Computed values

luberoite (Pt5Se4)
functional: MS2
unit cell volume: 329.9 Å³
number of formula units Z: 2
volume per atom: 18.33 Å³

tetragonal Mg4KSb3 (P4/mmm)
functional: DFT (PBE)
unit cell volume (8 atoms): 248.9 Å³

L10 NiCo
functional: SevenNet-l3i5 (machine-learned potential)
conventional cell volume (Z = 1): 21.70 Å³

CoMg4 (Pm-3m)
functional: mBEEF
conventional cell volume: 108.2 Å³
number of atoms in the cell: 5
volume per atom: 21.64 Å³

cubic Pb3SnCs4Br12 (Im-3m)
functional: r2SCAN meta-GGA
volume of the conventional unit cell: 1652 Å³
number of formula units Z: 2

orthorhombic SnSi5 (Cmce)
functional: r2SCAN meta-GGA
unit cell volume: 3095 Å³
number of formula units Z: 24
volume per atom: 21.49 Å³

La2Pd4CuSn3 (P-4m2)
functional: r2SCAN meta-GGA
unit-cell volume: 217.9 Å³
number of formula units Z: 1

orthorhombic InPdEu (Pnma)
functional: r2SCAN meta-GGA
unit cell volume (12 atoms): 283.8 Å³

orthorhombic BeKPO4 (Pna21)
functional: r2SCAN meta-GGA
volume of the unit cell (28 atoms): 350.0 Å³

Pb2ZnSeS2 (C2/c)
functional: r2SCAN meta-GGA
unit cell volume: 587.7 Å³
number of atoms in the cell: 24

trigonal Sn2AuNi (P-3m1)
functional: r2SCAN meta-GGA
unit cell volume (Z = 1): 78.12 Å³
volume per atom: 19.53 Å³

tetragonal Co8Ge (I4/mmm)
functional: DFT (PBEsol)
volume of the unit cell: 191.2 Å³
number of formula units Z: 2
volume per atom: 10.62 Å³

elpasolite LaLiCs2Cl6 (Fm-3m)
functional: DFT (PBE)
unit cell volume (40 atoms): 1275 Å³

Mo2BSi (P63/mmc)
functional: SG4
volume of the conventional unit cell (Z = 2): 102.5 Å³

rhombohedral TiMo2Te6 (R-3)
functional: BEEF-vdW
unit-cell volume (hexagonal axes): 743.4 Å³
number of formula units Z: 3
volume per atom: 27.53 Å³

orthorhombic ordered PbZr0.5Hf0.5O3 (Pmm2)
functional: DFT (PBEsol)
unit-cell volume (10 atoms): 142.6 Å³

L12 Pt3Ge
functional: SevenNet-l3i5 (machine-learned potential)
unit cell volume: 62.49 Å³
number of formula units Z: 1

rhombohedral V2SrBa2O8 (R-3m)
functional: HSE06 hybrid DFT
unit cell volume (hexagonal axes): 602.3 Å³
number of formula units Z: 3

Bi2Te3 (Immm)
functional: r2SCAN+rVV10
unit cell volume (10 atoms): 358.5 Å³
volume per atom: 35.85 Å³

cubic BeHgF2 (Fd-3m)
functional: HSE06+D3
unit cell volume (32 atoms): 416.3 Å³

Ti3Ni2Au (P-3m1)
functional: r2SCAN meta-GGA
conventional cell volume: 85.92 Å³
number of formula units Z: 1

orthorhombic HgTl2F6 (Cmmm)
functional: r2SCAN meta-GGA
cell volume V (36 atoms): 701.6 Å³

Pb2ReO4F3 (Pmn21)
functional: r2SCAN+rVV10
volume of the conventional unit cell (20 atoms): 313.0 Å³

Tc2As3 (P-1)
functional: r2SCAN meta-GGA
volume of the unit cell: 330.8 Å³
number of formula units Z: 4

triclinic NiMo2W2 (P1)
functional: DFT (PBEsol)
remark: doubtful: it relaxed to a cell whose proportions differ from the given one's by over 8%
unit cell volume (Z = 1): 73.41 Å³
volume per atom: 14.68 Å³

orthorhombic AlCuNb (Imma)
functional: r2SCAN meta-GGA
unit cell volume: 174.0 Å³
number of formula units Z: 4

tetragonal RhMoWTa (P4mm)
functional: PET-OMat-S (machine-learned potential)
conventional cell volume (Z = 1): 64.32 Å³

orthorhombic Zn5K2P4 (Cmcm)
functional: r2SCAN meta-GGA
cell volume V: 857.1 Å³
number of atoms in the cell: 44

monoclinic C20H16N2 (P21)
functional: r2SCAN+rVV10
cell volume: 721.2 Å³
number of formula units Z: 2
volume per atom: 9.490 Å³

triclinic IrY14Li2O14I19 (P-1)
functional: r2SCAN meta-GGA
cell volume V: 1316 Å³
number of formula units Z: 1

trigonal Al2LaGe2 (P-3m1)
functional: DFT (PBE)
conventional cell volume (5 atoms): 115.3 Å³

trigonal NbTa2C3 (P-3m1)
functional: DFT (PBE)
volume of the conventional unit cell (6 atoms): 67.40 Å³